Computed values

Formula; Symmetry; System; measured; Theory; Remark; Result
PrPt2(111)/IrF3(01-12); -; -; -; r2SCAN+rVV10; this method failed a lab check: work of separation; interface separation energy 3.12 J m-2
trigonal InCdPS; P3m1; -; -; HSE06; -; calculated bandgap energy 1.23 eV
tetragonal Co4Si; I4/m; -; -; r2SCAN+SOC; -; "μ_orb of Co (spins ∥ c) 0.059 μ_B; m_L(Co) with spins along the a direction 0.057 μ_B"
orthorhombic Y5Si2Sb2; Cmce; -; -; r2SCAN, for the best-conducting or the mean polarisation; above a zero of ε1 at 0.64 eV that is too damped to count; lowest plasmon energy (best-conducting or mean polarization) 14.92 eV
rhombohedral Sn6Pd5Mg4; R3m; -; -; r2SCAN; -; "stiffness coefficient c11 127 GPa; stiffness coefficient c12 65.8 GPa; stiffness coefficient c13 67.1 GPa; stiffness coefficient c33 128 GPa; stiffness coefficient c44 29.0 GPa; stiffness coefficient c14 -1.1 GPa"
cubic Sn2Sc6C(110); Fm-3m; terminated by a half layer of Sc over Sc2Sn2C; -; r2SCAN; -; specific surface energy 1.31 J m-2
Cu(111) on SiO2(110) (rutile structure); -; -; Cu on SiO2: work of adhesion 0.474 J/m² (1423 K, liquid metal, no Ti added, contact angle); r2SCAN+rVV10; this method failed a lab check: a work of adhesion's change between two substrates; "work of interfacial separation per unit area 0.74 J m-2; W_ad (capped at 2γ_metal) 0.74 J m-2; Young–Dupré contact angle 127 degrees"
monoclinic Pt2CoK2O6; C2/m; -; -; r2SCAN+U; -; "spin splitting between the valence band edges 0.07 eV; energy separation between the spin-up and spin-down conduction band minima 0.00 eV"
monoclinic Ag3O; P2_1/m; -; -; r2SCAN; -; formation energy -0.08 eV per atom
Ga2Si2O7; P21/c; Sn on Ga's site; -; r2SCAN with HSE06 band edges; -; "(0/+) thermodynamic transition level above the valence band edge 4.43 eV; donor ionization energy (0/+) 1.40 eV; acceptor ionization energy (-/0) 4.47 eV; (-/0) thermodynamic transition level below the conduction band edge 1.36 eV"
CaLa2F8; C2/m; -; -; r2SCAN; -; "unsigned quadrupole coupling constant (QCC) of La 40.7 MHz; max. NQR freq. (La) 8.68 MHz"
trigonal Cd2BaSbP; P3m1; -; -; r2SCAN+rVV10; -; "V_zz(Ba) -0.50 ×10²¹ V/m²; EFG asymmetry (Ba) 0.00; unsigned quadrupole coupling constant (QCC) of Ba 2.85 MHz; max. NQR freq. (Ba) 1.43 MHz; V_zz(Sb) 2.17 ×10²¹ V/m²; EFG asymmetry (Sb) 0.00"
Sr3Ga2O6; I4/mmm; -; -; r2SCANh; -; "calculated E_g^dir 3.41 eV; calculated SOC-corrected band gap 2.66 eV; density ρ 5.57 g/cm^3; energy relative to competing phases 16 meV atom⁻¹"
rhombohedral BiAlO3; R3c; Al on Bi's site, in the growth that favours it most; -; r2SCAN with HSE06 band edges; further charges may be stable; defect formation energy at mid-gap 2.79 eV
monoclinic MgCa2N2; P2_1/c; at a temperature of 300 K; -; r2SCAN; -; "size of cubic forces relative to harmonic forces in per cent for classical thermal motion 15; % of heat-carrying phonon scattering from 4ph processes 3; tunnelling contribution as a percentage of thermal conductivity 9"
tetragonal Pd2LaP2; P4/nmm; -; -; r2SCAN; -; "occupation n_3p per P atom 3.6; occupied P 3p band center relative to the Fermi level -4.01 eV"
hexagonal NiSrO3(11-20); P6_3mc; terminated by O over SrNiO; -; r2SCAN+U; -; specific surface energy 1.02 J m-2
tetragonal Al4NiFeRu2; P4mm; -; -; LAK; -; calculated bandgap energy 0.00 eV
trigonal V6N; P-31m; -; -; HSE06; -; density of states within about 0.2 eV of the Fermi energy 0.836 states/eV per atom
tetragonal GaFe8; I4/mmm; -; -; r2SCAN; -; density ρ 7.96 g/cm^3
hexagonal Ga2Pt3Ba; P6/mmm; -; -; r2SCAN; -; "stiffness coefficient c11 197 GPa; stiffness coefficient c12 76.6 GPa; stiffness coefficient c13 99.7 GPa; stiffness coefficient c33 237 GPa; stiffness coefficient c44 53.2 GPa"
monoclinic C9H12N4O2S; C2/m; -; -; r2SCAN+rVV10; -; "minimum H–N interatomic distance 1.03 angstrom; minimum C–H interatomic distance 1.08 angstrom; minimum C–O interatomic distance 1.20 angstrom; minimum C–N interatomic distance 1.33 angstrom; minimum C–S interatomic distance 1.67 angstrom"
hexagonal Ni2Ir3La; P6/mmm; -; -; r2SCAN; -; "unit-cell parameter a 5.279 angstrom; unit-cell parameter c 4.039 angstrom; density ρ 14.19 g/cm^3; average nearest-neighbor distance ⟨d_NN⟩ 2.616 angstrom"
skutterudite-type NiSb3(100); -; terminated by a half layer of Sb over Sb and Ni; -; r2SCAN; -; mean in-plane tensile surface stress 0.9 N/m